| compound | symmetry | theory | result |
|---|---|---|---|
| ZnIn8 | I4/mmm | DFT (r2SCAN) | conventional cell volume 460.1 Å³; number of formula units Z 2 |
| Rb$_{2}$Nb$_{5}$O$_{8}$ | P4/mmm, no. 123 | DFT (r2SCAN) | conventional cell volume (Z = 2) 432.9 Å³ |
| CaFeGe$_{2}$O$_{6}$ | C2/c, no. 15 | DFT-PBEsol | conventional cell volume (Z = 4) 473.4 Å³ |
| NbSi$_{3}$C$_{2}$Ge$_{2}$ | P3m1, no. 156 | GFN1-xTB (tight binding) | conventional cell volume (Z = 1) 122.4 Å³ |